{"compound": "NbSeCl", "space_group": "P-3m1", "method": "r²SCAN+rVV10", "unit-cell volume [Å³]": 125.2, "number of atoms in the cell": 6}
{"compound": "Rh₂InTe", "space_group": "P2₁/c, #14", "method": "r²SCAN", "unit-cell volume (16 atoms) [Å³]": 302.2}
{"compound": "Ga₄TeSe₂S", "space_group": "P3m1, #156", "method": "r²SCAN+D3(BJ)", "unit-cell volume [Å³]": 201.3, "number of formula units Z": 1, "volume per atom [Å³]": 25.16}
{"compound": "HoB₂C₂", "space_group": "P4/mbm, #127", "method": "r²SCAN", "unit-cell volume [Å³]": 100.1, "number of formula units Z": 2, "volume per atom [Å³]": 10.01}
{"compound": "rocksalt TiN", "method": "PBEsol", "unit-cell volume [Å³]": 74.40, "number of formula units Z": 4, "volume per atom [Å³]": 9.301}
{"compound": "Au₂CuSbO₄", "space_group": "P1, #1", "method": "PBEsol", "unit-cell volume [Å³]": 117.4, "number of atoms in the cell": 8}
{"compound": "Ba₂TiSnO₆", "space_group": "P4/mmm, #123", "method": "PET-OMat-S (machine-learned potential)", "unit-cell volume (Z = 1) [Å³]": 139.1}
{"compound": "LiAs₂O₃I", "space_group": "P321, #150", "method": "r²SCAN+rVV10", "unit-cell volume [Å³]": 130.1, "number of formula units Z": 1}